CuDyPb [P4222] by HISS (remark: doubtful: the cells may be in different spin or electronic states, so their differences needn't come from the stated change; another spin order may be lower) → magnetic moment 5.42 μB per formula unit
Hg3S2Se4Zn3 [P-4m2] by r2SCAN+rVV10 → magnetic moment 0.00 μB per formula unit